Calculated properties

r2SCAN predicts that Rh₃Bi₂S₂ [No. 166] has a DOS(EF) of 0.47 per eV per atom. r2SCAN predicts that K₃InF₇ [No. 8] has a formation energy relative to the convex hull of 38 meV/atom, a cohesion energy of 3.70 eV/atom and a mass per unit volume of 3.23 g cm⁻³.